OFR2 gives Hf2ScRh2In3 (Ama2) (remark: doubtful: it includes the strain energy of another functional's geometry) an energy relative to the composition-weighted average of Hf3Rh2In3 and Sc3Rh2In3 in their P-62m forms of -2.954 meV per atom.